When SnHfSiO6 (No. 3) is calculated with RPBE, the volume of the conventional unit cell (9 atoms) is 186.2 Å³ and the volume per atom is 20.69 Å³. When Hg2Mg3ZnSe6 (P1) is calculated with RPBE, the volume of the conventional unit cell (Z = 1) is 348.4 Å³.